Computed values

1. K₃NaTa₄O₁₂ (space group R3m): r2SCAN cell volume (hexagonal axes) 756.6 Å³, number of formula units Z 3, volume per atom 12.61 Å³
2. double perovskite Sr₂ErMoO₆: r2SCAN+U unit-cell volume 274.8 Å³, number of formula units Z 2
3. MgCd₇O₈ (space group P3m1): r2SCAN unit cell volume 252.3 Å³, number of formula units Z 1
4. Fe₄Pt₅ (space group I4/mmm): PBEsol unit cell volume 245.8 Å³, number of formula units Z 2
5. Tm₂Fe₁₇C₃ (space group R3̄m): PBE volume of the unit cell (hexagonal axes) 794.0 Å³, number of formula units Z 3, volume per atom 12.03 Å³
6. AgBiF₄ (space group I4₁/amd): r2SCAN+D4 unit-cell volume (Z = 4) 359.9 Å³
7. CuO (space group P4₂/mmc): HSE06 volume of the conventional unit cell (4 atoms) 43.51 Å³
8. YNiO3 (space group R-3c): MACE-MPA-0 (machine-learned potential) unit cell volume (hexagonal axes) 329.1 Å³, number of formula units Z 6
9. Ho₂SiI₂ (space group R3̄m): r2SCAN+D4 unit cell volume (hexagonal axes) 482.1 Å³, number of atoms in the cell 15, volume per atom 32.14 Å³
10. Mg₆PtAg (space group I4/mmm): PBEsol cell volume V (16 atoms) 305.5 Å³, volume per atom 19.09 Å³
11. W2C (space group Pnnm): PET-OMAD-S (machine-learned potential) unit-cell volume (Z = 2) 73.82 Å³
12. GaSe (space group Fm3̄m): LDA unit-cell volume (Z = 4) 155.9 Å³, volume per atom 19.48 Å³